{"formula": "hexagonal close-packed Ti", "case": "(0001) plane strained biaxially by -1.6%", "xc": "PET-MAD-S 1.6 (machine-learned potential)", "remark": "without LO-TO splitting", "maximum zone-center phonon frequency (no LO-TO splitting) [cm⁻¹]": 186}
{"formula": "In₂PN", "sg": "P-4m2", "xc": "DFT (PBEsol)", "remark": "without LO-TO splitting", "maximum zone-center phonon frequency (no LO-TO splitting) [cm⁻¹]": 432}
{"formula": "K₂PdC₄N₄", "sg": "P-1", "xc": "HSE06 hybrid DFT", "remark": "without LO-TO splitting", "maximum zone-center phonon frequency (no LO-TO splitting) [cm⁻¹]": 2263}
{"formula": "BiInSe3", "case": "sheet, -1.6% biaxial strain in its plane", "xc": "CHGNet 0.3.0 (machine-learned potential)", "remark": "without LO-TO splitting", "maximum zone-center phonon frequency (no LO-TO splitting) [cm⁻¹]": 151}
{"formula": "MgH₂F₄", "sg": "P2₁/c", "xc": "r²SCAN+rVV10", "remark": "without LO-TO splitting", "maximum zone-center phonon frequency (no LO-TO splitting) [cm⁻¹]": 2720}
{"formula": "Au₂S", "sg": "Pn-3m", "xc": "DFT (PBEsol)", "remark": "without LO-TO splitting", "maximum zone-center phonon frequency (no LO-TO splitting) [cm⁻¹]": 409}
{"formula": "ZnKAs", "sg": "P6₃/mmc", "xc": "DFT (PBEsol)", "remark": "without LO-TO splitting", "maximum zone-center phonon frequency (no LO-TO splitting) [cm⁻¹]": 243}
{"formula": "PtRhIr₂", "sg": "I4/mmm", "xc": "SevenNet-l3i5 (machine-learned potential)", "remark": "without LO-TO splitting", "maximum zone-center phonon frequency (no LO-TO splitting) [cm⁻¹]": 155}
{"formula": "WMnSi₂", "sg": "Amm2", "xc": "PET-OMat-S (machine-learned potential)", "remark": "without LO-TO splitting", "maximum zone-center phonon frequency (no LO-TO splitting) [cm⁻¹]": 513}
{"formula": "Al₂CuTi", "sg": "P4/mmm", "xc": "PET-MAD-S 1.6 (machine-learned potential)", "remark": "without LO-TO splitting", "maximum zone-center phonon frequency (no LO-TO splitting) [cm⁻¹]": 296}
{"formula": "Sn₂CaN₂", "sg": "P-3m1", "xc": "r2SCAN meta-GGA", "remark": "without LO-TO splitting", "maximum zone-center phonon frequency (no LO-TO splitting) [cm⁻¹]": 555}
{"formula": "RhAgCu2", "sg": "P4/mmm", "case": "on the lattice of NiAgCu2", "xc": "r2SCAN meta-GGA", "remark": "without LO-TO splitting", "maximum zone-center phonon frequency (no LO-TO splitting) [cm⁻¹]": 274}